Simulation summary

* Cu2MgSiSe2S2 (Fmm2): GW (G₀W₀@r2SCAN) Z factor at the valence band edge 0.71, QP weight at the CBM 0.79
* orthorhombic perovskite LaYO3: GW (G₀W₀@r2SCAN) Z factor at the valence band edge 0.77